rock-salt UO by vdW-DF2 => unit cell volume 127.6 Å³, number of formula units Z 4, volume per atom 15.95 Å³